Simulation summary

1. Ba2PdBi6 in P-3m1, #164: r2SCAN+rVV10 absolute value of the nuclear quadrupole coupling constant of palladium 22.6 MHz, Pd NQR frequency ν_NQR (highest line) 6.79 MHz, principal EFG component V_zz at the Bi site 37.7 ×10²¹ V/m², asymmetry parameter η of the Bi EFG tensor 0.60, absolute value of the nuclear quadrupole coupling constant of bismuth 385 MHz, Bi NQR frequency ν_NQR (highest line) 62.2 MHz
2. Cs2KAu3As2 in R-3m: r2SCAN+rVV10 absolute value of the nuclear quadrupole coupling constant of potassium 2.09 MHz, K NQR frequency ν_NQR (highest line) 1.04 MHz, principal EFG component V_zz at the As site -1.70 ×10²¹ V/m², asymmetry parameter η of the As EFG tensor 0.00, absolute value of the nuclear quadrupole coupling constant of arsenic 12.8 MHz, As NQR frequency ν_NQR (highest line) 6.38 MHz
3. Zr6CuSb2 in P-62m, #189: r2SCAN absolute value of the nuclear quadrupole coupling constant of antimony 40.1 MHz, Sb NQR frequency ν_NQR (highest line) 12.0 MHz
4. Sc3Zr3FeSb2 in P-62m, #189: r2SCAN absolute value of the nuclear quadrupole coupling constant of antimony 5.13 MHz, Sb NQR frequency ν_NQR (highest line) 1.54 MHz